Simulation summary

the RPA on the volume (on r2SCAN's orbitals) gives Ca1 Te4 Y2 (P2/m) a RPA equilibrium volume of 34.01 Å^3/atom.